Simulation summary

compound, symmetry, functional, maximum spin magnetic moment on a single atom [μB]
hexagonal CsK₂Co₂F₉, P6₃/mmc, r²SCAN, 3.190